First-principles data

Crystal; Symmetry; Method; Cell volume (12 atoms) [Å³]
CdHg5Se6; P31m, #157; Stillinger-Weber (force field); 336.8